First-principles data

PET-OMat-S+D3(BJ) (machine-learned potential) gives Hf4ZrS4Se6 (Cm) a conventional cell volume of 699.1 Å³, a number of formula units Z of 2 and a volume per atom of 23.30 Å³.
GGA-PBE predicts that YAg2 (I4/mmm) has a conventional cell volume (6 atoms) of 130.1 Å³.
r2SCAN+U predicts that CrNbF6 (I4/mmm) has a conventional cell volume (Z = 2) of 275.2 Å³.
optB88-vdW predicts that MgCdZn2Te4 (Amm2) has a conventional cell volume (16 atoms) of 522.8 Å³.
r²SCAN predicts that Sr2Rh4SnBi3 (P-4m2) has a conventional cell volume of 235.4 Å³ and a number of formula units Z of 1.
r²SCAN gives VMo3 (Fm-3m) a conventional cell volume (16 atoms) of 239.8 Å³.
r²SCAN predicts that LaPd3Ga2 (P6/mmm) has a conventional cell volume of 109.7 Å³ and a number of atoms in the cell of 6.
r²SCAN gives PtPdSb4 (R-3m) a conventional cell volume (hexagonal axes) of 429.9 Å³ and a number of atoms in the cell of 18.
PET-OMat-S (machine-learned potential) gives Ag2PdH4 (I4/mmm) a conventional cell volume of 149.6 Å³, a number of atoms in the cell of 14 and a volume per atom of 10.69 Å³.
PET-OMat-S (machine-learned potential) gives ordered In0.25Ga0.75Sb0.5As0.5 (Amm2) a conventional cell volume of 454.4 Å³ and a number of atoms in the cell of 16.
r²SCAN gives Ti2Hg2C (P6_3/mmc) a conventional cell volume of 166.5 Å³ and a number of atoms in the cell of 10.
r²SCAN gives LaZnGe (P-6m2) a conventional cell volume (3 atoms) of 69.66 Å³.
r²SCAN predicts that Hf4TiC5 (R-3m) has a conventional cell volume (hexagonal axes) of 361.2 Å³ and a number of formula units Z of 3.
r²SCAN predicts that Ca2Mg12Au7 (P-6) has a conventional cell volume of 440.2 Å³, a number of atoms in the cell of 21 and a volume per atom of 20.96 Å³.
r2SCAN+rVV10 gives SrCo2F6 (P-31m) a conventional cell volume (Z = 1) of 126.5 Å³ and a volume per atom of 14.06 Å³.
r2SCAN+rVV10 gives C16H24Cl2N2O4 (P-1) a conventional cell volume (Z = 1) of 402.2 Å³.
PET-MAD-S 1.6 (machine-learned potential) predicts that MgY2Zn3Cd (Cm) has a conventional cell volume (14 atoms) of 292.8 Å³.
BLYP gives MnFeCo (I4mm) (remark: doubtful) a conventional cell volume (Z = 2) of 68.14 Å³ and a volume per atom of 11.36 Å³.
MACE-MPA-0 (machine-learned potential) predicts that Ni2Sn3 (P-3m1) has a conventional cell volume of 97.03 Å³ and a number of atoms in the cell of 5.
HSE03 gives Pb2HfNbO6 (R3m) a conventional cell volume (hexagonal axes, Z = 3) of 414.7 Å³.
r²SCAN predicts that TlAg16Mg7O32 (I-4) has a conventional cell volume of 1299 Å³, a number of formula units Z of 2 and a volume per atom of 11.60 Å³.
GFN1-xTB (tight binding) predicts that ordered GaP0.5As0.5 (Cm) has a conventional cell volume (24 atoms) of 556.3 Å³.
MS-PBEl gives Hf4Al2CN (P-3m1) a conventional cell volume (8 atoms) of 128.3 Å³.
r²SCAN gives MgAg7In4 (P-1) a conventional cell volume (Z = 1) of 240.7 Å³.
r2SCAN+rVV10 gives 2H-molybdenum ditelluride a conventional cell volume of 154.1 Å³ and a number of formula units Z of 2.
r2SCAN+U predicts that La2NiGeO6 (R-3) has a conventional cell volume (hexagonal axes) of 352.8 Å³ and a number of atoms in the cell of 30.
GGA-PBE predicts that Li2MgCl4 (I-4) has a conventional cell volume of 349.4 Å³ and a number of atoms in the cell of 14.
r²SCAN predicts that K2HgSiTe4 (I-42m) has a conventional cell volume (16 atoms) of 540.9 Å³.
PET-OMat-S (machine-learned potential) gives MnFe6Co (P4/mmm) a conventional cell volume of 90.58 Å³ and a number of atoms in the cell of 8.
r²SCAN gives Li21Nb3Rh2Te4 (P4/nmm) a conventional cell volume of 1237 Å³ and a number of formula units Z of 2.
GGA-PBEsol predicts that Nb2Ru2CN2 (Imm2) has a conventional cell volume (Z = 2) of 154.9 Å³.
r2SCAN+rVV10 predicts that AgScSnTe3 (P2_1/m) has a conventional cell volume (12 atoms) of 335.3 Å³ and a volume per atom of 27.94 Å³.